[WC] Pd2Nb5Zr3 (Amm2) (remark: doubtful: it includes the strain energy of another functional's geometry): mixing energy relative to Nb4Pd and Zr4Pd in the Fmmm structure = 74.22 meV atom⁻¹